1. ScTiNiCu (F-43m): DFT (r2SCAN) ε′(633 nm) -2.8, imaginary part of the dielectric function at 633 nm 10
2. GaAl₂NP₂ (Imm2), at 3 gigapascals: DFT (r2SCAN) minimum optical phonon frequency ω_min at the Γ point (imaginary modes negative) 149.1 cm⁻¹, directionally averaged lattice thermal conductivity κL at 300 K 32.56 W/(m K), isotopically pure lattice thermal conductivity κ_pure at 300 K, averaged over x, y and z 33.26 W/(m K)
3. YTiB₄ (Pmma), superlattice period 2 + 2: DFT-PBEsol θD from elastic constants 927.1 K
4. CrPSe3S (C2/m): r2SCAN+rVV10 and HSE06 largest ωLO among the polar modes 492 cm⁻¹
5. hexagonal NdGa₂(101̄2) grown on cubic strontium zirconate (100): r2SCAN+rVV10 minimum interfacial distance 2.50 Å, interfacial dipole shift 0.68 eV
6. MgCd₂SeSTe (Cm), (001) biaxial strain, ε = +1%: DFT-PBEsol (remark: without LO-TO splitting) maximum zone-center phonon frequency (no LO-TO splitting) 325 cm⁻¹
7. Cs₂NpF₈ (I4/mmm): r2SCAN+U Np–F nearest-neighbor distance 2.12 Å, Cs–F nearest-neighbor distance 3.05 Å
8. rocksalt PbSe, Li replacing Pb, under the most favorable growth conditions for the defect: r2SCAN+rVV10 with HSE06 band edges formation energy ΔEf with the Fermi level at the center of the bandgap -0.09 eV